Ni3Pd2 [R-3m] by r²SCAN => unit cell volume (hexagonal axes) 189.5 Å³, number of atoms in the cell 15
Co3CuNi4 [P2/m] by EAM (force field) => unit cell volume 88.79 Å³, number of formula units Z 1
Hg3Se2Te [P31m] by Stillinger-Weber (force field) => unit cell volume (12 atoms) 358.8 Å³
Sr3Ti2RuO9 [P4/mmm] by MACE-MPA-0 (machine-learned potential) => unit cell volume 185.8 Å³, number of formula units Z 1
Ir2B3C [Pmn2_1] by GGA-PBE => unit cell volume 122.8 Å³, number of atoms in the cell 12
TaVO5 [P2/m] by r²SCAN+D3(BJ) (remark: doubtful: it relaxed to a cell whose proportions differ from the given one's by over 8%) => unit cell volume (14 atoms) 203.9 Å³, volume per atom 14.57 Å³
Hf2CrIn [P4/mmm] by GGA-PBEsol => unit cell volume (Z = 1) 74.11 Å³, volume per atom 18.53 Å³
Mn2AlGe [I4mm] by r²SCAN+rVV10 => unit cell volume (Z = 2) 105.7 Å³, volume per atom 13.21 Å³
TaAl [P4/mmm] by GGA-PBEsol => unit cell volume 32.74 Å³, number of atoms in the cell 2
CdMg7S6Se2 [P3m1] by r²SCAN => unit cell volume (16 atoms) 380.9 Å³, volume per atom 23.81 Å³
Li2Mn3SeO8 [R-3m] by PBE+U => unit cell volume (hexagonal axes, Z = 3) 472.1 Å³, volume per atom 11.24 Å³
Y2Al3In3N8 [R-3m] by PW91 => unit cell volume (hexagonal axes) 570.3 Å³, number of formula units Z 3
ZrMoGe2Sb2 [P4mm] by r²SCAN => unit cell volume (6 atoms) 117.1 Å³
La2Yb [Immm] by r²SCAN => unit cell volume (6 atoms) 216.6 Å³
Cd2SeO [P-4m2] by GGA-PBEsol => unit cell volume (8 atoms) 167.3 Å³, volume per atom 20.91 Å³
Cs2CdGeTe4 [I-42m] by r²SCAN => unit cell volume (Z = 2) 632.8 Å³
Na4Pd3IrO8 [C2/m] by r²SCAN => unit cell volume 381.4 Å³, number of formula units Z 2
RuOs2Ir [P-6m2] by r²SCAN => unit cell volume (Z = 1) 55.68 Å³
Ho3CuSnS7 [P63] by r²SCAN => unit cell volume 505.4 Å³, number of formula units Z 2
PrNiAs2 [P4/nmm] by r²SCAN => unit cell volume (8 atoms) 158.9 Å³
Ca6HfSe2S6 [Fm-3m] by DFT-LDA => unit cell volume 1404 Å³, number of formula units Z 4
CaLa2Se4 [I-42d] by r²SCAN+rVV10 => unit cell volume 732.2 Å³, number of formula units Z 4, volume per atom 26.15 Å³
Be4PoSe3 [Pmn2_1] by r²SCAN+rVV10 => unit cell volume (Z = 2) 302.6 Å³, volume per atom 18.91 Å³
In2FBr [P4/mmm] by GGA-PBEsol => unit cell volume (4 atoms) 115.7 Å³, volume per atom 28.93 Å³
ordered NbMo0.5W0.5Se4 [Pm] by r²SCAN+D3(BJ) => unit cell volume 253.7 Å³, number of atoms in the cell 12
TeAsBr [C2/m] by SCAN+rVV10 => unit cell volume (12 atoms) 342.0 Å³
rock-salt LaAs [Fm-3m] by GGA-PBE => unit cell volume 237.5 Å³, number of atoms in the cell 8
LaSeO3Cl [P21/m] by HISS => unit cell volume 280.3 Å³, number of formula units Z 2
HgInGaSe4 [I-4] by r²SCAN+rVV10 => unit cell volume (Z = 2) 374.6 Å³
ordered Sc0.875Ga0.125N [R-3m] by GGA-PBE => unit cell volume (hexagonal axes) 542.9 Å³, number of atoms in the cell 48
Ge2SeS [P2_1/m] by r²SCAN+D4 => unit cell volume 180.7 Å³, number of formula units Z 2
TiMoCrMn [F-43m] by r²SCAN => unit cell volume (Z = 4) 213.9 Å³, volume per atom 13.37 Å³